{"compound": "orthorhombic Mn-Fe-Ru compound MnFeRu₂", "space_group": "No. 40", "method": "PBEsol", "volume of the unit cell (16 atoms) [Å³]": 191.7}